compound  symmetry  functional  remark  result
YMnIrGe2  F222  DFT-PBEsol  another spin order may be lower  total spin moment 2.76 μB/formula unit
Co2AlSi2  #164  BEEF-vdW  -  magnetic moment 0.00 μB per formula unit
CuAl2Se3S  #1  DFT-r2SCAN  -  M_tot per f.u. 1.00 μ_B
YGeO3  #92  DFT-r2SCAN  -  net moment 0.00 μB/formula unit
ScTiN2  #12  DFT-r2SCAN  -  total spin moment 0.00 μB/formula unit
GePS  #5  r2SCAN+rVV10  -  magnetic moment per formula unit 0.00 μB
ScZr4Cu  #123  DFT-r2SCAN  -  total spin moment 0.00 μB per formula unit
Fe2CoNi  #123  DFT-PBE  -  magnetic moment per formula unit 7.77 μB